{"compound": "rhombohedral ZnSiO3", "space_group": "R3c, #161", "method": "rigid-ion Morse (force field)", "unit cell volume (hexagonal axes, Z = 6) [Å³]": 265.6}
{"compound": "tetragonal CrBaO4", "space_group": "I4_1/a, #88", "method": "DFT (r2SCAN)", "cell volume (Z = 4) [Å³]": 377.4}
{"compound": "monoclinic BiSb3SeTe5", "space_group": "Cm, #8", "method": "PET-OMat-S+D3(BJ) (machine-learned potential)", "volume of the conventional unit cell (20 atoms) [Å³]": 626.7}
{"compound": "tetragonal AlAsO4", "space_group": "I-4, #82", "method": "CHGNet 0.3.0 (machine-learned potential)", "unit cell volume (Z = 2) [Å³]": 203.6}
{"compound": "beta-Bi2O3", "method": "hybrid DFT (HSE06)", "unit-cell volume [Å³]": 352.6, "number of atoms in the cell": 20}
{"compound": "orthorhombic IrNiFe2TaTi3As4", "space_group": "P222_1, #17", "method": "DFT (r2SCAN)", "conventional cell volume (Z = 2) [Å³]": 368.9}
{"compound": "LaAg2Al2", "space_group": "I4/mmm", "method": "DFT-PBEsol", "unit cell volume (Z = 2) [Å³]": 209.0}
{"compound": "Na2O", "space_group": "Fm-3m", "method": "DFT-PBEsol", "cell volume V (12 atoms) [Å³]": 169.0}